Simulation summary

With DFT (r2SCAN), we obtain for monoclinic CuBa4O4 (space group Cm) a mass per unit volume of 5.80 g/cm^3, a decomposition energy (negative if stable) of 157 meV atom⁻¹ and a cohesive energy per atom of 4.90 eV per atom.
With DFT (r2SCAN), we obtain for monoclinic RuYCaSrO6 (space group Pc) a mass per unit volume of 5.20 g/cm^3, a decomposition energy (negative if stable) of 17 meV atom⁻¹ and a cohesive energy per atom of 5.86 eV per atom.
With DFT (r2SCAN), we obtain for Si2BP (space group I-42d) a mass per unit volume of 2.68 g/cm^3, a decomposition energy (negative if stable) of 36 meV atom⁻¹ and a cohesive energy per atom of 4.93 eV per atom.
Calculations on monoclinic GaMnBaF7 (space group C2/c) with r²SCAN+U yield a mass per unit volume of 4.92 g/cm^3 and a decomposition energy (negative if stable) of -4 meV atom⁻¹.
Calculations on amorphous Si76Y13Al11 oxide with r²SCAN+rVV10 (remark: a learned potential made the glass) yield a mass density ρ_m of 2.738 g/cm^3, an elastic modulus of 79.783 GPa, an average cation coordination number of 4.270, a mean nearest-neighbour bond distance of 1.760 Å and a formation energy per atom (E_form) of -3.080 eV per atom.
Calculations on VOSe (space group C2/m) with r²SCAN+rVV10 yield a mass per unit volume of 5.13 g/cm^3, a decomposition energy (negative if stable) of 172 meV atom⁻¹, a cohesive energy per atom of 5.12 eV per atom and a DOS(E_F) of 0.07 per eV per atom.
With DFT (r2SCAN), we obtain for amorphous B12Fe80Si8 (remark: a learned potential made the glass) a mass density ρ_m of 7.202 g/cm^3, a CN_avg of 12.345, a mean nearest-neighbour bond distance of 2.513 Å and a formation energy per atom (E_form) of 0.001 eV per atom.
With DFT (r2SCAN), we obtain for Ti2SiN4 (space group R-3) a mass per unit volume of 3.40 g/cm^3, a decomposition energy (negative if stable) of 169 meV atom⁻¹ and a cohesive energy per atom of 6.14 eV per atom.